Computed values

Crystal  Space group  Theory  Theoretical band gap E<sub>g</sub> [eV]
MgMo2O7  P21/c  hybrid DFT (HSE06)  5.31